{"formula": "amorphous Al90La10", "xc": "r2SCAN", "remark": "a learned potential made the glass", "density ρ [g/cm³]": 3.33}
{"formula": "Au13Mg3", "sg": "No. 99", "xc": "r2SCAN", "density of states at the Fermi energy [per eV per atom]": 0.25}
{"formula": "NiPSe", "sg": "No. 31", "xc": "r2SCAN", "Re εr at 633 nm wavelength": 8.9, "imaginary part of the relative permittivity at 633 nm": 15}
{"formula": "ZrF4", "sg": "No. 2", "xc": "r2SCAN", "shortest Zr–F bond length [Å]": 2.03}
{"formula": "ZnIrFeTi", "sg": "No. 216", "case": "moments at tetrahedral angles", "xc": "HSE06", "DOS within ~0.4 eV of EF [states/eV per atom]": 0.389, "highest spin moment of any atom [μB]": 3.055}
{"formula": "BaAu2Te2", "sg": "I41/amd", "xc": "r2SCAN+rVV10", "Ba-site Vzz [×10²¹ V/m²]": 4.74, "(Vxx − Vyy)/Vzz at the Ba site": 0.00, "Ba NQCC (absolute value) [MHz]": 27.1, "position of the highest-frequency peak in the barium NQR spectrum [MHz]": 13.5, "Te-site Vzz [×10²¹ V/m²]": -29.5, "(Vxx − Vyy)/Vzz at the Te site": 0.06}
{"formula": "W2BiTlO8", "sg": "No. 15", "xc": "r2SCAN + spin-orbit coupling", "valence-band spin splitting [meV]": 0.00, "k-linear spin-splitting coefficient of the valence band [eV Å]": 0.00, "spin splitting ΔCB [meV]": 0.00, "spin-splitting coefficient αCB [eV Å]": 0.00}
{"formula": "AlPtCoTi", "sg": "No. 216", "case": "ε = +2.4% along [001], all other strain components zero", "xc": "PBEsol", "DOS within ~0.2 eV of EF [states/eV per atom]": 0.761, "Fermi-surface average of vF [10⁵ m/s]": 2.258, "spin polarization around the Fermi energy [%]": -6.43, "highest spin moment of any atom [μB]": 1.245, "magnetocrystalline anisotropy energy E_MCA (positive favors an easy axis) [meV per atom]": -0.063, "magnetocrystalline anisotropy constant K (K > 0 for an easy axis) [MJ/m³]": -0.720}
{"formula": "WNb2SeS5", "sg": "No. 8", "xc": "r2SCAN+rVV10", "elastic modulus c11 [GPa]": 203, "elastic modulus c12 [GPa]": 57.7, "elastic modulus c13 [GPa]": 7.8, "elastic modulus c22 [GPa]": 205, "elastic modulus c23 [GPa]": 7.4, "elastic modulus c33 [GPa]": 50.8}
{"formula": "Ga2ZnAu2", "sg": "No. 164", "xc": "r2SCAN", "mean Bader basin volume V_Bader of Au [Å³]": 22.7, "mean Bader basin volume V_Bader of Zn [Å³]": 13.4, "mean Bader basin volume V_Bader of Ga [Å³]": 15.1}
{"formula": "SnBeSb2", "sg": "No. 122", "xc": "r2SCAN+rVV10", "mean Bader basin volume V_Bader of Be [Å³]": 3.6, "mean Bader basin volume V_Bader of Sn [Å³]": 29.3, "mean Bader basin volume V_Bader of Sb [Å³]": 39.2}
{"formula": "V2RhGe", "sg": "P21/m", "xc": "r2SCAN + spin-orbit coupling", "μ_orb of Rh (spins ∥ b) [μB]": 0.010}